Sr₂SiGeO₆ in Fm-3m
functional: PBEsol
volume of the conventional unit cell: 413.7 Å³
number of formula units Z: 4

Sr3MgO4 in Cmmm
functional: rigid-ion Morse (force field)
unit cell volume: 243.1 Å³
number of formula units Z: 2

CrTiO₃ in R3c
functional: HSE06
volume of the conventional unit cell (hexagonal axes, Z = 6): 301.8 Å³

Sc₄SiPS₂ in I4/mmm
functional: PBEsol
cell volume (16 atoms): 287.5 Å³

Mg₅SSe₄ in I-4
functional: r2SCAN
volume of the unit cell (20 atoms): 510.7 Å³

L12 PdAu₃
functional: PBE
unit cell volume (4 atoms): 68.97 Å³
volume per atom: 17.24 Å³

HfZrN₂Se in C2/m
functional: PET-OMat-S (machine-learned potential)
conventional cell volume (20 atoms): 305.9 Å³
volume per atom: 15.29 Å³

rock-salt SrTe in Fm-3m
functional: PBEsol+D3(BJ)
conventional cell volume: 275.7 Å³
number of atoms in the cell: 8

Li₂H₂OS in Pm
functional: PBE+D3(BJ)
unit cell volume: 62.70 Å³
number of formula units Z: 1

ThMg₃₄B₇₀ in P6/m
functional: r2SCAN
volume of the conventional unit cell: 1020 Å³
number of formula units Z: 1

CaMgSi in Pnma
functional: HSE06+D3
unit cell volume: 258.4 Å³
number of atoms in the cell: 12

Zr4InAlN2 in P-6m2
functional: r2SCAN
unit-cell volume: 135.5 Å³
number of formula units Z: 1